Simulation summary

Task: estimate the r2SCAN result for Pa(BH4)3 (Fm-3c).
Answer: saturation magnetization 0.12 T

Q: What does r2SCAN give for LaAg2F8 (I422)?
A: The saturation magnetization is 0.066 T.

Task: estimate the r²SCAN+rVV10 result for BaSrPtGa (R3m).
Answer: saturation magnetization 0.015 T and P(EF) -3 %

Task: estimate the r2SCAN result for KAgNpS3 (Cmcm).
Answer: saturation magnetization 0.23 T

Task: estimate the r²SCAN+rVV10 result for KTlPaBr6 (P-31c).
Answer: saturation magnetization 0.033 T

Q: What does r2SCAN give for Ba5SrCa2 (Pmc21)?
A: The saturation magnetization is 0.001 T and the P(EF) is 6 %.

Task: estimate the r2SCAN result for Sc3TiAl8 (R3m).
Answer: saturation magnetization 0.014 T and P(EF) -13 %

Task: estimate the r2SCAN result for Zr6CoNi (I4/mmm).
Answer: saturation magnetization 0.034 T and P(EF) -4 %

Task: estimate the r²SCAN+rVV10 result for C8H4Cl2CuN2S4 (C2/m).
Answer: saturation magnetization 0.040 T and P(EF) -63 %

Q: What does r2SCAN give for FeRh4CuAl2 (P4/mmm)?
A: The saturation magnetization is 0.54 T and the P(EF) is -15 %.

Q: What does r2SCAN give for TiCoCu (I4mm)?
A: The saturation magnetization is 0.22 T and the P(EF) is -53 %.

Task: estimate the r2SCAN result for K3CePu2O9 (Cm).
Answer: saturation magnetization 0.24 T

Q: What does r2SCAN give for Na3Ca2AmO6 (C2/m)?
A: The saturation magnetization is 0.29 T.

Q: What does r²SCAN+rVV10 give for Sr6P3S (P2_1/c)?
A: The saturation magnetization is 0.036 T and the P(EF) is 91 %.

Task: estimate the r2SCAN result for tau-Co23B6.
Answer: saturation magnetization 1.44 T and P(EF) -54 %

Task: estimate the r2SCAN result for CuNiMn4Se8 (F-43m).
Answer: saturation magnetization 0.54 T and P(EF) 97 %

Q: What does r2SCAN give for Sr2GaTiO6 (Fm-3m)?
A: The saturation magnetization is 0.097 T and the P(EF) is -87 %.

Q: What does r²SCAN+rVV10 give for Y5Bi3 (P63/mcm)?
A: The saturation magnetization is 0.064 T and the P(EF) is -15 %.

Q: What does r2SCAN give for Pd3Pt (Pmm2)?
A: The saturation magnetization is 0.31 T and the P(EF) is -56 %.

Q: What does r²SCAN+rVV10 give for LiPu3Br8 (R-3m)?
A: The saturation magnetization is 0.51 T and the P(EF) is 100 %.

Q: What does r2SCAN give for Ta2Co3Ga (P6_3/mmc)?
A: The saturation magnetization is 0.89 T and the P(EF) is 11 %.

Task: estimate the r²SCAN+U result for Sr3Fe2TiO9 (P4/mmm).
Answer: saturation magnetization 0.54 T and P(EF) 92 %

Q: What does r²SCAN+rVV10 give for Cs3CdPu2S6 (C2/m)?
A: The saturation magnetization is 0.30 T and the P(EF) is 100 %.

Task: estimate the r2SCAN result for Tl2Zn3RuF12 (R-3m).
Answer: saturation magnetization 0.082 T

Q: What does r2SCAN give for Ni9Zn2Sn (P4/mmm)?
A: The saturation magnetization is 0.28 T and the P(EF) is -63 %.

Task: estimate the r2SCAN result for SrAl (Pmmn).
Answer: saturation magnetization 0.024 T and P(EF) 2 %

Q: What does r2SCAN give for CuMnGeS4 (Imma)?
A: The saturation magnetization is 0.32 T and the P(EF) is 31 %.

Task: estimate the r2SCAN result for Mg2Ni3Ir (P6_3/mmc).
Answer: saturation magnetization 0.20 T and P(EF) -31 %

Q: What does r²SCAN+U give for Ba2La4CuPtO10 (Cmmm)?
A: The saturation magnetization is 0.042 T.

Task: estimate the r²SCAN+rVV10 result for Na2IrBr6 (P-31m).
Answer: saturation magnetization 0.045 T and P(EF) -96 %

Task: estimate the r²SCAN+rVV10 result for VS3 (P21/m).
Answer: saturation magnetization 0.019 T and P(EF) 6 %

Task: estimate the r2SCAN result for YCu3Pt4O12 (Im-3).
Answer: saturation magnetization 0.12 T and P(EF) -65 %